Computed values

## CoAs₂ in P2₁/c, monoclinic, Te incorporated on the As sublattice, on the 4e position, fractional coordinates 0.35, 0.63, 0.13
hybrid DFT (HSE06) results
trap level Et − Ev (+/0): 0.28 eV
trap depth Ec − Et (+/0): 0.00 eV

## Sr₆P₃N in R-3, rhombohedral
HSE06 + SOC results
intrinsic carrier concentration ni at T = 900 K: 8.9e+15 cm^-3

## CsMgAgTe₂ in Cmme, orthorhombic
DFT-PBEsol results
lowest Γ-point phonon frequency excluding acoustic modes (imaginary reported as negative): -36.16 cm⁻¹
ε∞ (isotropic average): 5.773
long-wavelength refractive index n∞ averaged over polarisation directions: 2.403

## Ba₃Sb₂S₇ in C2/c, monoclinic, vacancy on the Sb sublattice, 8f site at (0.23, 0.03, 0.99)
hybrid DFT (HSE06) results
remark: further charges may be stable
trap level Et − Ev (+/−): 1.50 eV
trap depth Ec − Et (+/−): 1.28 eV

## La4Ta2O11 in P-1
DFT-PBEsol results
remark: doubtful
directionally averaged hole effective mass (harmonic mean): 2.404 m0

## glassy Fe₀.₆₅B₀.₂₉P₀.₀₆
DFT (r2SCAN) results
remark: a learned potential made the glass; this method failed its lab check
κL(300 K): 0.82 W/(m·K)

## ZrMnAu₂ in P4/nmm, tetragonal
DFT (r2SCAN) results
cell volume per atom: 18 Å³/atom

## SnSe₂ (0001) (P-3m1) on Bi₂Se₃ (0001) (R-3m)
r2SCAN+rVV10 results
work of separation per unit area: 0.24 J/m^2
shortest interfacial contact distance: 3.42 Å
interface dipole: -0.02 eV

## Ta₂Ru₃Sn₂ in R3m, rhombohedral
r2SCAN + SOC results
remark: The undoped crystal's own electrons and holes change the coefficient by 10 μV/K or more up to 10¹⁹ per cm³ at 600 K and up to 10¹⁹ at 900 K, and the second set's often at heavier doping and lower temperature too. Those values hang on the gap, and on giving electrons and holes the same relaxation time. HSE06 gives these bands a gap of 0.84 eV
Sa (undoped, 300 K): -363 μV/K
Sa (undoped, 600 K): -86 μV/K
Sa (undoped, 900 K): 38 μV/K
intrinsic c-axis thermopower at 300 K: -243 μV/K
intrinsic c-axis thermopower at 600 K: -196 μV/K
intrinsic c-axis thermopower at 900 K: -117 μV/K

## GdVO3 in Pnma
r2SCAN+U results
thermal pressure slope ∂Pth/∂T along a at 300 K: 3.2 MPa/K
thermal pressure slope ∂Pth/∂T along b at 300 K: 4.5 MPa/K
compressive thermal stress along c per unit temperature rise in a fixed cell at 300 K: 4.4 MPa/K

## CaPd₅AlGa in Cmcm, orthorhombic
OFR2 results
N(E) within ~0.4 eV of EF: 0.341 states/eV per atom

## NbRh₃ (110) (Pm-3m) on Al₂O₃ (100) (C2/m)
r2SCAN+rVV10 results
shortest interfacial contact distance: 2.21 Å
interface dipole: 0.512 eV